Calculated properties

[r²SCAN] LaHg2 (P6/mmm): mass per unit volume = 11.27 g/cm³, energy relative to competing phases = -23 meV/atom, energy of cohesion = 2.20 eV atom⁻¹, total DOS at the Fermi energy = 0.69 per eV per atom